Calculations on a (103) slab of Y2SbO2 (space group I4/mmm) with r²SCAN yield a vacuum work function of 3.78 eV. With r²SCAN, we obtain for the (100) surface of HfTaFe4 (space group F-43m) (ending in half a plane of Hf over 2 Fe) a vacuum work function of 3.87 eV. With r²SCAN+rVV10, we obtain for a (001) slab of ordered InSb0.5P0.5 (space group P-4m2) (Sb-terminated, with In beneath) a vacuum work function of 5.42 eV. With MGGAC, we obtain for a (110) slab of HfSc4Mg3 (space group P4/mmm) (11.4 Å thick) a vacuum work function of 3.43 eV. Calculations on a (100) slab of Al10V (space group Fd-3m) (terminated by 2 Al, with 4 Al beneath) with r²SCAN yield a vacuum work function of 4.57 eV. Calculations on a (021) slab of Zn3MgSr3 (space group Cmcm) with r²SCAN yield a vacuum work function of 2.45 eV. Calculations on the (01-11) surface of Fe5Ge (space group P-3m1) with r²SCAN yield a vacuum work function of 3.97 eV. Calculations on a (110) slab of Sc5Te2 (space group Cmcm) (Sc-terminated, with Sc, Te, Sc and Sc beneath) with r²SCAN yield a vacuum work function of 3.14 eV. Calculations on a (110) slab of In2Au4Pd (space group Cmmm) (Au-terminated, with AuIn beneath) with r²SCAN yield a vacuum work function of 4.61 eV. With HSE, we obtain for a (10-10) slab of Al3MnSc3Si2 (space group P-62m) (22.8 Å thick) (remark: not the ground state) a vacuum work function of 3.26 eV. With HSE, we obtain for a (110) slab of InNiPdY (film thickness ~9 Å) a vacuum work function of 3.36 eV. With r²SCAN, we obtain for a (0001) slab of Ta3CsS6 (space group P6_3/mcm) a vacuum work function of 1.86 eV. Calculations on a (203) slab of Cu3K2Se3 (space group C2/m) with r²SCAN+rVV10 yield a vacuum work function of 3.94 eV. Calculations on a (100) slab of PtHfSr (space group P4/nmm) (11.7 Å thick) with GGA-PBEsol yield a vacuum work function of 3.18 eV. With r²SCAN, we obtain for a (210) slab of Rh4HoSi2 (space group Pnma) a vacuum work function of 3.70 eV. Calculations on a (0001) slab of chromium germanium carbide MAX phase (Cr-terminated, with C beneath) with r²SCAN yield a vacuum work function of 4.23 eV. With r²SCAN, we obtain for a (100) slab of CuRh2Y2Si3 (space group Amm2) (YRhSi2-terminated, with YRhCuSi beneath) a vacuum work function of 4.22 eV. With r²SCAN, we obtain for a (10-11) slab of hcp cobalt a vacuum work function of 4.76 eV. As measured, Co (P63/mmc) has a work function of 5 eV (approximate mid-value of reported values). Calculations on the (110) surface of ThB12 (space group Fm-3m) with r²SCAN yield a vacuum work function of 3.48 eV. Calculations on the (111) surface of DyTaN2 (space group Pnma) with r²SCAN yield a vacuum work function of 3.20 eV. Calculations on a (100) slab of ordered Ta0.5Nb1.5C (space group Pmn2_1) (9.2 Å thick) with SG4 yield a vacuum work function of 3.35 eV. Calculations on a (001) slab of Ti4CN (space group P2_1/c) with r²SCAN yield a vacuum work function of 2.84 eV. Calculations on a (11-20) slab of CuAuBa2 (space group R3m) (6.8 Å thick) with DFT-LDA yield a vacuum work function of 1.90 eV. Calculations on the (100) surface of NbRh (space group P2/m) (ending in NbRh over Nb) with r²SCAN yield a vacuum work function of 4.47 eV. With MS0, we obtain for a (100) slab of CoRuScP2 (space group I-4m2) (7.6 Å thick) a vacuum work function of 4.40 eV. Calculations on a (100) slab of InTi (space group P4/mmm) with r²SCAN yield a vacuum work function of 3.58 eV. Calculations on a (100) slab of AuCa3 (space group Pnma) (terminated by 2 Ca, with Au beneath) with r²SCAN yield a vacuum work function of 2.76 eV. Calculations on a (110) slab of V2Ti (space group I4/mmm) with GGA-PBEsol yield a vacuum work function of 4.67 eV. With r²SCAN, we obtain for a (0001) slab of Fe (iron) (approximately 8 Å thick, with Ni on the outermost Fe sites) a vacuum work function of 4.82 eV. Calculations on a (110) slab of MgCu2-type Al2Eu (EuAl-terminated, with Al beneath) with r²SCAN yield a vacuum work function of 3.03 eV. Calculations on a (111) slab of cubic Laves phase Fe2Gd (Gd-terminated, with 3 Fe beneath) with r²SCAN yield a vacuum work function of 2.37 eV. Calculations on a (02-21) slab of gamma2-Al8Mn5 (terminated by Al (out of 3 Al), with 2 Mn beneath) with r²SCAN yield a vacuum work function of 4.30 eV.